[rVV10] SnB₂O₃H₂ (space group P31m): elastic constant C13 = 12.54 GPa, elastic constant C33 = 47.10 GPa, elastic constant C44 = 19.82 GPa, Poisson's ratio (Hill average) = 0.196
[DFT-PBEsol] MgCo4Sn6 (space group I-42m): density of states within about 0.4 eV of the Fermi level = 0.448 states/eV per atom